First-principles data

At the r²SCAN level, Ga₅P₃Se₃ (Pmm2, #25) shows a mean onsite force constant of the gallium atoms of 164 N/m, a mean onsite force constant of the phosphorus atoms of 203 N/m and a mean onsite force constant of the selenium atoms of 132 N/m.
According to r2SCAN+rVV10, the calcium zirconium selenide Ca₆ZrSe₈ (Fm3̄m, #225) has a mean onsite force constant of the calcium atoms of 83 N/m, a mean onsite force constant of the zirconium atoms of 137 N/m and a mean onsite force constant of the selenium atoms of 94 N/m.
According to r2SCAN+U, the manganese gallium niobium oxide MnGaNbO₆ (P4₂nm, #102) has a mean onsite force constant of the manganese atoms of 431 N/m, a mean onsite force constant of the gallium atoms of 237 N/m, a mean onsite force constant of the niobium atoms of 391 N/m and a mean onsite force constant of the oxygen atoms of 231 N/m.
According to r²SCAN, intermetallic BaIr₂In₉ (P6/mmm, #191) has a mean onsite force constant of the barium atoms of 23 N/m, a mean onsite force constant of the iridium atoms of 202 N/m and a mean onsite force constant of the indium atoms of 97 N/m.
According to r2SCAN+rVV10, Cs2Se3 (Cmc21) has a mean onsite force constant of the cesium atoms of 31 N/m and a mean onsite force constant of the selenium atoms of 90 N/m.
At the r2SCAN+rVV10 level, the barium strontium iodide Ba₂SrI₆ (P6̄2m, #189) shows a mean onsite force constant of the barium atoms of 46 N/m, a mean onsite force constant of the strontium atoms of 47 N/m and a mean onsite force constant of the iodine atoms of 43 N/m.
At the r²SCAN level, intermetallic TaRh₂ (Pnma, #62) shows a mean onsite force constant of the tantalum atoms of 187 N/m and a mean onsite force constant of the rhodium atoms of 158 N/m.
According to r²SCAN, the yttrium molybdenum nitride YMoN₃ (Cmcm, #63) has a mean onsite force constant of the yttrium atoms of 181 N/m, a mean onsite force constant of the molybdenum atoms of 631 N/m and a mean onsite force constant of the nitrogen atoms of 249 N/m.
According to r2SCAN+rVV10, PtAsS₄ (C2/m, #12) has a mean onsite force constant of the platinum atoms of 353 N/m, a mean onsite force constant of the arsenic atoms of 150 N/m and a mean onsite force constant of the sulfur atoms of 131 N/m.
According to r²SCAN, SiO₂ (C222, #21) has a mean onsite force constant of the silicon atoms of 800 N/m and a mean onsite force constant of the oxygen atoms of 422 N/m.
According to r2SCAN+rVV10, Cu3TaTe3S (R3m) has a mean onsite force constant of the copper atoms of 78 N/m, a mean onsite force constant of the tantalum atoms of 326 N/m, a mean onsite force constant of the tellurium atoms of 144 N/m and a mean onsite force constant of the sulfur atoms of 160 N/m.
At the r²SCAN level, IrCuAl2 (Cmme) shows a mean onsite force constant of the iridium atoms of 204 N/m, a mean onsite force constant of the copper atoms of 110 N/m and a mean onsite force constant of the aluminum atoms of 168 N/m.